DFT results

## K2Se3 in Cmc21, (111) surface
r2SCAN meta-GGA results
surface energy: 0.22 J/m2

## TaCu in P4/nmm, (110) surface, 7.9 Å film
DFT (PBEsol) results
surface energy: 2.41 J/m2

## Y4Si3 in I-43d, (100) surface
r2SCAN meta-GGA results
surface energy: 1.29 J/m2

## Mg₃TiVN₅(102̄) surface in P2₁
r2SCAN meta-GGA results
remark: may be polar
surface energy: 1.82 J/m2

## Ba2ZnS3 in Pnma, (013) surface
r2SCAN meta-GGA results
surface energy: 0.39 J/m2

## V₂ReN₃(0001) surface in P6̄m2
r2SCAN meta-GGA results
surface energy: 1.77 J/m2

## PbBi16O19(SO3)7 in P1, (100) surface
r2SCAN meta-GGA results
surface energy: 0.35 J/m2

## Sr₂TmTaO₆(010) surface in Imm2
r2SCAN meta-GGA results
surface energy: 1.16 J/m2

## BaMgCdTe₃(132) surface in Cmcm
r2SCAN meta-GGA results
surface energy: 0.32 J/m2

## Ga3AlSb4 in P-43m, (310) surface
r2SCAN+rVV10 results
surface energy: 0.78 J/m2

## Th₃Tl₅(110) surface in Cmcm, top layer Tl, then Tl and 2 Th
r2SCAN meta-GGA results
surface energy: 1.00 J/m2

## ScFe₆Ga₆(011) surface in Immm
r2SCAN meta-GGA results
surface energy: 1.90 J/m2